r2SCAN with HSE06 band edges predicts that a MnTa gate on a-HfO₂ (remark: a learned potential made the glass; doubtful) has a barrier height Φ_Bp of 4.03 eV.
r2SCAN with HSE06 band edges gives an Ir₃Zr gate on a-ZrO₂ (remark: a learned potential made the glass; doubtful) a barrier height Φ_Bp of 3.536 eV.
r2SCAN with HSE06 band edges predicts that a crystalline TaTiN₂ gate on a-ZrO₂, interfacial oxygen 2 nm⁻² (remark: a learned potential made the glass; doubtful) has a barrier height Φ_Bp of 3.988 eV.
r2SCAN with HSE06 band edges gives a largely disordered Hf₃Os gate on a-HfO₂, interfacial oxygen 2 nm⁻² (remark: a learned potential made the glass; doubtful) a barrier height Φ_Bp of 4.399 eV.